RuNi2AlC (P4/mmm) was studied in PBEsol, where its conventional cell volume (Z = 1) equals 55.55 Å³. Within PBEsol, Sr2Ge3Al5 (P-4m2) is found to have a unit cell volume (10 atoms) of 218.9 Å³ and a volume per atom of 21.89 Å³.